Computed values

OFR2 run on orthorhombic Ca2IrSi (Amm2, #38) finished: conventional cell volume (Z = 2) = 188.6 Å³, volume per atom = 23.58 Å³
vdW-DF3-opt1 run on tetragonal Cs2GaH4Cl (P4/mmm, #123) finished: conventional cell volume = 205.3 Å³, number of formula units Z = 1